Simulation summary

r2SCAN predicts that InNb3Ti [C2/m] has a unit-cell volume (20 atoms) of 369.8 Å³.

GFN1-xTB (tight binding) predicts that wurtzite GeC [P63mc] has a unit cell volume (4 atoms) of 49.71 Å³.

PET-OMat-S (machine-learned potential) predicts that MnFe2Ni9 [P-3m1] has a unit cell volume of 133.3 Å³ and a number of atoms in the cell of 12.

r2SCAN gives AlBaSi5O2N7 [P1] a volume of the unit cell (16 atoms) of 195.7 Å³.

PET-OMat-S (machine-learned potential) gives SnCo2Fe2Cu2Ge3 [Pmm2] a unit-cell volume (10 atoms) of 137.0 Å³.

r²SCAN+rVV10 gives C14H19NO5 [P-1] a unit cell volume (78 atoms) of 682.5 Å³.

r2SCAN predicts that Fe3RhN [Pm-3m] (remark: doubtful) has a unit cell volume of 56.70 Å³ and a number of formula units Z of 1.

PW91 gives P2O3 [P-3m1] a unit cell volume (Z = 1) of 87.22 Å³.

LDA gives c-boron monoarsenide a cell volume (Z = 4) of 106.4 Å³ and a volume per atom of 13.30 Å³.

PET-OMAD-S (machine-learned potential) predicts that HfAu2 [I4/mmm] has a conventional cell volume of 107.5 Å³, a number of atoms in the cell of 6 and a volume per atom of 17.92 Å³.

optB88-vdW gives ruthenium oxide (RuO2) [P42/mnm] a cell volume of 64.10 Å³ and a number of formula units Z of 2.

optB88-vdW predicts that lithium fluoride (LiF) [Fm-3m] has a unit cell volume of 66.06 Å³ and a number of atoms in the cell of 8.

PBE gives SnMg4Si3N8 [P3m1] a volume of the conventional unit cell of 189.4 Å³ and a number of formula units Z of 1.

PBEsol gives Bi2Cs [Fd-3m] a unit cell volume of 894.6 Å³, a number of atoms in the cell of 24 and a volume per atom of 37.28 Å³.

PBEsol gives Pt2LaSbAs [P4/nmm] a unit cell volume of 208.8 Å³ and a number of atoms in the cell of 10.

MACE-MPA-0 (machine-learned potential) gives TaTiGe4 [F222] a cell volume of 387.4 Å³, a number of formula units Z of 4 and a volume per atom of 16.14 Å³.